Calculated properties

Formula, Space group, Method, Share of the lattice thermal conductivity that is tunnelling between modes in r2SCAN+U at 300 K [%], "Mean width of the phonons, as a share of their frequency, in r2SCAN+U at 300 K [%]"
orthorhombic nickel selenate, #63, Boltzmann equation in r2SCAN+U, 2.25, 1.6